Calculated properties

DFT-r2SCAN predicts that Re3MnC in P3m1 has a theoretical density of 16.22 g/cm³, a cohesive energy of the solid of 6.62 eV atom⁻¹ and a density of states at the Fermi level of 0.506 per eV per atom.